Computed values

With r²SCAN+rVV10, we obtain for InTi3S6 (P-3m1) an unscreened intraband plasma energy of 2.62 eV, a smallest principal Drude plasma energy ħω_p of 0.59 eV, a lowest plasmon energy of 7.64 eV, an αs (opaque sample) of 60 %, a luminous transmittance of a 10 nm thick film of 36 % and a width of the photon-energy range with hyperbolic dispersion of 0.00 eV.

With r²SCAN, we obtain for cubic CuNiTe (F-43m) an unscreened intraband plasma energy of 5.64 eV, a lowest plasmon energy of 17.12 eV, an αs (opaque sample) of 47 %, a luminous transmittance of a 10 nm thick film of 41 % and an avg. Im ε_inter for λ from 800 to 2500 nm of 7.4.

Calculations on hexagonal Y3RhIn5 (P-62m) with r²SCAN yield an unscreened intraband plasma energy of 3.07 eV, a smallest principal Drude plasma energy ħω_p of 2.82 eV, a lowest plasmon energy of 12.57 eV, an αs (opaque sample) of 48 %, a luminous transmittance of a 10 nm thick film of 24 % and a width of the photon-energy range with hyperbolic dispersion of 0.00 eV.

Calculations on cubic HoAl3 (Pm-3m) with r²SCAN yield an unscreened intraband plasma energy of 6.06 eV, a lowest plasmon energy of 15.26 eV, an αs (opaque sample) of 40 %, a luminous transmittance of a 10 nm thick film of 12 % and an avg. Im ε_inter for λ from 800 to 2500 nm of 11.

Calculations on monoclinic La7Sn3 (C2/m) with r²SCAN yield an unscreened intraband plasma energy of 2.36 eV, a smallest principal Drude plasma energy ħω_p of 1.93 eV, a lowest plasmon energy of 11.82 eV, a plasmonic FOM (−Re ε/Im ε) at 633 nm of 0.12, an αs (opaque sample) of 42 % and a luminous transmittance of a 10 nm thick film of 24 %.

Calculations on tetragonal SrFe4Al8 (I4/mmm) with r²SCAN yield an unscreened intraband plasma energy of 3.94 eV, a smallest principal Drude plasma energy ħω_p of 3.41 eV, a lowest plasmon energy of 16.09 eV, an αs (opaque sample) of 44 %, a luminous transmittance of a 10 nm thick film of 27 % and a width of the photon-energy range with hyperbolic dispersion of 0.00 eV.

Calculations on tetragonal MgMnAu2 (P4/mmm) with r²SCAN yield an unscreened intraband plasma energy of 7.46 eV, a smallest principal Drude plasma energy ħω_p of 7.34 eV, a plasmonic FOM (−Re ε/Im ε) at 633 nm of 0.85, an αs (opaque sample) of 24 %, a luminous transmittance of a 10 nm thick film of 29 % and a width of the photon-energy range with hyperbolic dispersion of 0.00 eV.

With r²SCAN, we obtain for tetragonal Li4RhH4 (I4/m) an unscreened intraband plasma energy of 4.03 eV, a smallest principal Drude plasma energy ħω_p of 3.47 eV, a lowest plasmon energy of 2.85 eV, a width of the transparent region above the plasmon frequency of 0.00 eV, a plasmonic FOM (−Re ε/Im ε) at 633 nm of 0.70 and an αs (opaque sample) of 50 %.

With r²SCAN, we obtain for Y3Mg3AgGa2 (P-62m) an unscreened intraband plasma energy of 3.10 eV, a smallest principal Drude plasma energy ħω_p of 1.99 eV, a lowest plasmon energy of 12.40 eV, a plasmonic FOM (−Re ε/Im ε) at 633 nm of 0.11, an αs (opaque sample) of 41 % and a luminous transmittance of a 10 nm thick film of 21 %.

With r²SCAN, we obtain for orthorhombic BaCu2Zn5 (Immm) an unscreened intraband plasma energy of 5.52 eV, a smallest principal Drude plasma energy ħω_p of 4.68 eV, a lowest plasmon energy of 10.71 eV, a plasmonic FOM (−Re ε/Im ε) at 633 nm of 1.2, an αs (opaque sample) of 24 % and a luminous transmittance of a 10 nm thick film of 29 %.

Calculations on orthorhombic Ti3Nb2B6 (Cmmm) with r²SCAN yield an unscreened intraband plasma energy of 4.21 eV, a smallest principal Drude plasma energy ħω_p of 3.07 eV, a lowest plasmon energy of 9.57 eV, an αs (opaque sample) of 47 %, a luminous transmittance of a 10 nm thick film of 24 % and a width of the photon-energy range with hyperbolic dispersion of 0.00 eV.

With r²SCAN, we obtain for La2PdSi3 (Fmmm) an unscreened intraband plasma energy of 2.57 eV, a smallest principal Drude plasma energy ħω_p of 2.48 eV, a lowest plasmon energy of 14.05 eV, an αs (opaque sample) of 52 %, a luminous transmittance of a 10 nm thick film of 28 % and a width of the photon-energy range with hyperbolic dispersion of 0.00 eV.